Within r2SCAN meta-GGA, Sr$_{6}$Au$_{5}$Sb in Immm is found to have a wavelength (dip in reflectance) of 430 nm and a reflectance (dip in reflectance) of 27 %.